* La2MgIr3As4 (P-4m2): DFT-r2SCAN calculated band gap with SOC 0.00 eV
* Hg0.5Cd0.3125Mg0.1875Se/GaSb, pseudomorphic on GaSb(110): HSE06 + spin-orbit coupling valence band offset Ev(Hg0.5Cd0.3125Mg0.1875Se) − Ev(GaSb) -1.113 eV, calculated band gap of Hg0.5Cd0.3125Mg0.1875Se 0.859 eV, calculated band gap of GaSb 0.593 eV